Calculated properties

Mg2PdNi (P4/mmm) by TPSS -> unit cell volume (Z = 1) 59.67 Å³, volume per atom 14.92 Å³
MnZn4S5 (P3m1) by DFT (PBE) -> unit cell volume (Z = 2) 411.1 Å³
C21N (P-1) by r2SCAN meta-GGA -> unit cell volume 401.7 Å³, number of atoms in the cell 44, volume per atom 9.130 Å³
Zr2NbN3 (P-3m1) by WC -> unit cell volume (Z = 1) 68.95 Å³